Computed values

[PET-OMat-S (machine-learned potential)] Gd-Au-Mg compound GdAu₂Mg (Fm3̄m, #225), keeping the GdAu₂Li lattice: bulk modulus K = 83 GPa
[hybrid DFT (HSE06)] gallium aluminum arsenide (Ga₇AlAs₈) (F4̄3m, #216), aluminum vacancy: (2-/3-) thermodynamic transition level above the valence band edge = 0.95 eV, (2-/3-) thermodynamic transition level below the conduction band edge = 0.51 eV